First-principles data

Mg3AgIn4 (C2/m)
functional: r2SCAN meta-GGA
ε″ (interband, 3 eV): 5.4
ε″ (interband, 5 eV): 1.3

Y2IrAgGa4 (Amm2)
functional: r2SCAN meta-GGA
ε″ (interband, 3 eV): 16
ε″ (interband, 5 eV): 9.7

TiCoPtGa (F-43m)
functional: r2SCAN meta-GGA
ε″ (interband, 0.5 eV): 0.02
ε″ (interband, 0.75 eV): 0.23
ε″ (interband, 1 eV): 11
ε″ (interband, 1.25 eV): 27
ε″ (interband, 1.5 eV): 17
ε″ (interband, 2 eV): 20

Gd2YN3 (P-3m1)
functional: r2SCAN meta-GGA
ε″ (interband, 0.5 eV): 4.5
ε″ (interband, 0.75 eV): 5.4
ε″ (interband, 1 eV): 4.7
ε″ (interband, 1.25 eV): 4.9
ε″ (interband, 1.5 eV): 5.6
ε″ (interband, 2 eV): 5.4